According to r2SCAN meta-GGA, cubic trititanium aluminide (Pm-3n) has a unscreened plasma energy of free electrons of 2.40 eV, a lowest plasmon of 16.40 eV, a plasmonic quality −ε1/ε2 at 633 nm of 0.38, a sunlight absorbed by an opaque piece of 37 %, a daylight through a 10 nm film of 24 % and a mean interband ε2 from 800 to 2500 nm of 49.

According to r2SCAN meta-GGA, cubic TaFeCoSn (F-43m) has a unscreened plasma energy of free electrons of 2.52 eV, a lowest plasmon of 19.53 eV, an interband onset of 0.39 eV, a sunlight absorbed by an opaque piece of 49 %, a daylight through a 10 nm film of 14 % and a mean interband ε2 from 800 to 2500 nm of 13.

According to r2SCAN meta-GGA, trigonal Ti8Sn4ON3 (P-3m1) has a unscreened plasma energy of free electrons of 4.68 eV, a least unscreened plasma energy over polarisations of 2.65 eV, a lowest plasmon of 15.50 eV, a plasmonic quality −ε1/ε2 at 633 nm of 0.03, a sunlight absorbed by an opaque piece of 40 % and a daylight through a 10 nm film of 24 %.

At the r2SCAN meta-GGA level, orthorhombic V3CrB4 (Pmm2) shows a unscreened plasma energy of free electrons of 4.20 eV, a least unscreened plasma energy over polarisations of 3.52 eV, a lowest plasmon of 12.14 eV, a plasmonic quality −ε1/ε2 at 633 nm of 0.10, a sunlight absorbed by an opaque piece of 42 % and a daylight through a 10 nm film of 25 %.